Computed values

| crystal | space group | case | theory | remark | result |
|---|---|---|---|---|---|
| Cu2SbCl6 | C2 | - | r2SCAN+U+rVV10 | - | magnitude of the Cu spin magnetic moment with spin-orbit coupling 0.32 Bohr magnetons; total ms (with SOC) 0.99 μB per formula unit |
| P6/mmm SrAg5(0001) on Pm-3m ZrIr3(111) | - | - | r2SCAN+rVV10 | - | ideal work of separation 2.90 J m⁻²; minimum atom–atom distance between film and substrate 2.80 Å; contact potential difference (CPD) -1.02 eV |
| Zn2SnSiN4 | I-4, tetragonal | - | r2SCAN | - | high-frequency dielectric constant 5.69; ionic contribution to the dielectric constant 4.87; n 2.39; double refraction 0.008; R (below Eg) 0.168; optical polarizability 13.7 Å³ per formula unit |
| Sr4PtAg3 | Pmm2, orthorhombic | - | r2SCAN | - | lightness in the CIE L*a*b* color space 77; redness (a*) 1; CIE 1976 b* coordinate 2; chroma (C*ab) 2 |
| SrCu4Ga6 | P-6m2, hexagonal | - | r2SCAN | - | 3d-projected electron count per Cu site in the occupied bands 9.7; centre of gravity of the occupied Cu 3d states with respect to the Fermi energy -3.72 eV; 4s-projected electron count per Ga site in the occupied bands 1.3; centre of gravity of the occupied Ga 4s states with respect to the Fermi energy -6.32 eV; 4p-projected electron count per Ga site in the occupied bands 2.3; centre of gravity of the occupied Ga 4p states with respect to the Fermi energy -3.88 eV |
| MgTiCoPt | F-43m, cubic | - | r2SCAN+SOC | - | Pt orbital moment for magnetization along the a axis 0.007 Bohr magnetons |
| Zr2NiRuSb2 | I-42d, tetragonal | hole carriers | r2SCAN+SOC | The undoped crystal's own electrons and holes change the coefficient by 10 μV/K or more up to 10¹⁸ per cm³ at 600 K and up to 10¹⁹ at 900 K, and the second set's often at heavier doping and lower temperature too. Those values, of which some even have their sign reversed, hang on the gap, and on giving electrons and holes the same relaxation time. HSE06 gives these bands a gap of 0.83 eV | S (600 K, doping 1e+18 cm⁻³) 580 μV K⁻¹; S (600 K, doping 1e+19 cm⁻³) 464 μV K⁻¹; S (600 K, doping 1e+20 cm⁻³) 291 μV K⁻¹; S (600 K, doping 1e+21 cm⁻³) 171 μV K⁻¹ |
| Ca6GaSb2 | P-62m, hexagonal | - | r2SCAN+rVV10 | - | elastic tensor component C11 60.7 GPa; elastic tensor component C12 36.1 GPa; elastic tensor component C13 20.5 GPa; elastic tensor component C33 66.4 GPa; elastic tensor component C44 31.8 GPa |
| FePd12Al3 | P4/mmm, tetragonal | - | r2SCAN | - | heat of formation -0.49 eV atom⁻¹ |
| YbPtCu4 | F-43m, cubic | (211) surface plane | r2SCAN | - | γ_surf 1.54 J m⁻² |
| Sr2Pt | Fm-3m | - | r2SCAN | - | partial DOS of Sr 4d states at EF per eV and Sr atom 0.086; partial DOS of Pt 5d states at EF per eV and Pt atom 0.017 |
| Nb4N5 | I4/m, tetragonal | compare: mixture | BEEF-vdW against the same mixture relaxed again | - | formation energy from competing phases (BEEF-vdW) 24 meV per atom |